We ran r2SCAN+rVV10 on TlBaSeBr [#166] and found that its calculated least direct gap is 2.31 eV and its calculated band gap with spin-orbit coupling is 2.04 eV.
We ran DFT-r2SCAN on the cadmium beryllium oxide Cd₃BeO₄ [#31] and found that its largest Pockels coefficient is 3.95 pm/V, its largest n3r is 43.5 pm/V and its largest n3r over the permittivity along the field is 4.03 pm/V.
We ran r2SCAN+rVV10 on Ag₃TeS₄ [#121] and found that its mean Bader basin volume (Ag) is 21.9 Å³, its mean Bader basin volume (Te) is 24.4 Å³ and its mean Bader basin volume (S) is 25.9 Å³.
We ran r2SCAN+rVV10 shifted to the HSE06 gap on the potassium holmium yttrium selenide K₂HoYSe₄ [#10] (remark: 4f levels left out) and found that its calculated onset above band gap is 0.82 eV, its onset of direct absorption at 10 per μm is 3.64 eV, its direct absorption at 589 nm is 0.00 per μm and its efficiency of an ideal solar cell 0.5 μm thick by direct absorption is 0.8 %.
We ran r2SCAN+U on Sr₃Y₂BiCu₃FeO₁₂ [#38] and found that its volume is 13.0 Å³/atom.
We ran DFT-PBEsol on intermetallic IrCu₁₁ [#189] (at the lattice parameters of IrCo₁₁) and found that its density of states within about 0.4 eV of the Fermi level is 0.409 states/eV per atom.
We ran DFT-HSE06 on helvite (Be₃Mn₄Si₃O₁₂S) and found that its calculated band gap is 4.74 eV.
We ran DFT-HSE06 on intermetallic Ta₄Nb₃ [#191] and found that its lowest optical phonon at the zone centre (negative if imaginary) is 79.43 cm⁻¹.
When Cs4MnCl6 [Cc] is calculated with r2SCAN+U+rVV10, the electrons per atom (filled shells, Cs 5p) is 6.0, the band centre from the valence band top (filled shells, Cs 5p) is -6.54 eV, the electrons per atom (filled shells, Mn 3d) is 5.2, the band centre from the valence band top (filled shells, Mn 3d) is -2.38 eV, the electrons per atom (filled shells, Cl 3p) is 5.7 and the band centre from the valence band top (filled shells, Cl 3p) is -1.27 eV.
We ran DFT-r2SCAN on intermetallic ScGa₅Al [#123] and found that its formation energy is -0.19 eV/atom.
We ran DFT-HSE06 on a Cl-on-O substitution in Sr₃B₆O₁₁F₂ [#4] (site 2a: 0.05 0.48 0.45) and found that its transition level above valence band (+1/-1) is 4.77 eV and its transition level below conduction band (+1/-1) is 2.48 eV.
When the scandium hafnium copper silicide Sc₂HfCu₄Si₄ [#71] is calculated with DFT-r2SCAN, the wavelength (dip in reflectance) is 670 nm and the reflectance (dip in reflectance) is 46 %.
When Ca3PtSi3 [C2/m] is calculated with DFT-r2SCAN, the wavelength (dip in reflectance) is 690 nm and the reflectance (dip in reflectance) is 35 %.
We ran DFT-r2SCAN on the titanium gold carbide Ti₅Au₂C₃ [#166] and found that its bulk modulus is 182 GPa.
When a trigonal Se(101̄0)/orthorhombic RbO(011) junction is calculated with r2SCAN+rVV10, the work of separation is 0.292 J/m², the shortest distance across is 3.19 Å and the interface dipole is 2.09 eV.
We ran DFT-r2SCAN on Bi₂Ge₂Te₅ [#164] and found that its volume is 33.5 Å³/atom.
We ran r2SCAN+rVV10 on Hg2Tl7 [P-3m1] and found that its volume is 28.3 Å³/atom.
When a hexagonal Ho(0001)/orthorhombic RuB₂(100) junction is calculated with r2SCAN+rVV10, the work of separation is 4.37 J/m², the shortest distance across is 2.52 Å and the contact potential is -1.69 eV.
When intermetallic MgAu₈In₂ [#12] is calculated with DFT-HSE06, the calculated band gap is 0.00 eV.
We ran LAK on orthorhombic Cs₂SO₄ and found that its lattice constant a is 8.211 Å, its lattice constant b is 6.262 Å and its lattice constant c is 10.955 Å. In experiments on it, a = 6.26 Å (oP28, on the paper's own axes).
When intermetallic RhNiCu₂ [#225] (at the lattice parameters of RhNiZn₂) is calculated with LDA (VWN), the density of states within about 0.2 eV of the Fermi level is 1.498 states/eV per atom, the mean Fermi velocity is 1.666 10⁵ m/s, the spin polarisation near the Fermi level is -62.20 % and the largest spin moment on one atom is 0.596 μB.
When intermetallic ErMn₄Fe₂Sn₆ [#35] is calculated with DFT-r2SCAN (remark: 4f moments left out), the net magnetic moment is 0.00 μB/atom.
We ran DFT-r2SCAN on ordered CaSe₀.₈Te₀.₂ [#87] and found that its formation energy is -2.22 eV/atom.
When In₆BAs₇ [#160] is calculated with PET-MAD-S 1.6 (machine-learned potential), the bulk modulus is 58 GPa.